Computed values

RuOs2O6 [P42/mnm]; DFT (PBEsol); unit cell volume: 188.3 Å³; number of atoms in the cell: 18; volume per atom: 10.46 Å³
Sc2Ni2GeTe [P-4m2]; DFT (PBE); cell volume V: 108.0 Å³; number of atoms in the cell: 6